At the r2SCAN ΔSCF with a full core hole level, H2P–Si–O–Si(O)–OCH3 dimers at −0.5% strain shows a shift of the oxygen 1s core level of 0.18 eV, a Si(2p) core-electron binding energy shift at the left atom of 1.22 eV and a shift in 2p binding energy of the Si atom on the right of 2.01 eV.